DFT results

[VASP (PBE-TS)] zeolitic GaPO₄ (IZA code LAU) under 3 bar at 380 K, adsorption from 5% Cl₂ in N₂, desorption down to 0.02 bar: working capacity = 0.221 mmol/g